Computed values

| Crystal | Space group | Method | Result |
|---|---|---|---|
| Ba₄O₁₂Ta₂TiZn | I4₁/amd | r²SCAN | Vzz(Ta) -26.1 ×10²¹ V/m²; quadrupole asymmetry parameter for tantalum 0.68; abs(CQ) for Ta 2004 MHz; highest ν_NQR(Ta) 408 MHz |
| Bi₃Mo₂O₁₂Y | C2/c | r²SCAN | Vzz(Y) -11.1 ×10²¹ V/m²; quadrupole asymmetry parameter for yttrium 0.01; Vzz(Mo) -4.64 ×10²¹ V/m²; quadrupole asymmetry parameter for molybdenum 0.93; abs(CQ) for Mo 2.47 MHz; highest ν_NQR(Mo) 0.660 MHz |
| Ge₁₃Ru₄Tm₃ | Pm3̄n | r²SCAN | Vzz(Ru) 1.94 ×10²¹ V/m²; quadrupole asymmetry parameter for ruthenium 0.00; abs(CQ) for Ru 21.5 MHz; highest ν_NQR(Ru) 6.46 MHz |
| GePtYb | Pnma | r²SCAN | Vzz(Ge) 8.53 ×10²¹ V/m²; quadrupole asymmetry parameter for germanium 0.06; abs(CQ) for Ge 40.4 MHz; highest ν_NQR(Ge) 6.74 MHz |
| Sc₂Sn | P6₃/mmc | r²SCAN | Vzz(Sn) 2.65 ×10²¹ V/m²; quadrupole asymmetry parameter for tin 0.00 |
| CrN₃Zn₂ | Cmc2₁ | r²SCAN | Vzz(Zn) -1.64 ×10²¹ V/m²; quadrupole asymmetry parameter for zinc 0.34; abs(CQ) for Zn 4.83 MHz; highest ν_NQR(Zn) 1.42 MHz; Vzz(Cr) -3.75 ×10²¹ V/m²; quadrupole asymmetry parameter for chromium 0.08 |
| C₇H₆N₂S | P2₁/m | r2SCAN+rVV10 | Vzz(N) -6.35 ×10²¹ V/m²; quadrupole asymmetry parameter for nitrogen 0.35; abs(CQ) for N 3.14 MHz; highest ν_NQR(N) 2.63 MHz; Vzz(S) 21.8 ×10²¹ V/m²; quadrupole asymmetry parameter for sulfur 0.33 |
| AgAuY | P4/nmm | r²SCAN | Vzz(Y) 0.63 ×10²¹ V/m²; quadrupole asymmetry parameter for yttrium 0.00; quadrupole asymmetry parameter for silver 0.00 |
| CoNiRhTa | Pmmm | r²SCAN | Vzz(Rh) -5.20 ×10²¹ V/m²; quadrupole asymmetry parameter for rhodium 0.59 |
| La8SiSe4S3 | R-3m | r2SCAN+rVV10 | Vzz(Si) 0.06 ×10²¹ V/m²; quadrupole asymmetry parameter for silicon 0.00; Vzz(S) -0.76 ×10²¹ V/m²; quadrupole asymmetry parameter for sulfur 0.38; abs(CQ) for S 1.28 MHz; highest ν_NQR(S) 0.657 MHz |
| MnPd₁₄Sn | P4/mmm | r²SCAN | Vzz(Mn) -0.67 ×10²¹ V/m²; quadrupole asymmetry parameter for manganese 0.00; abs(CQ) for Mn 5.36 MHz; highest ν_NQR(Mn) 1.61 MHz; Vzz(Sn) -1.87 ×10²¹ V/m²; quadrupole asymmetry parameter for tin 0.00 |
| Al₂Rh₃Sr | P6/mmm | r²SCAN | Vzz(Al) -2.77 ×10²¹ V/m²; quadrupole asymmetry parameter for aluminum 0.00; abs(CQ) for Al 9.83 MHz; highest ν_NQR(Al) 2.95 MHz |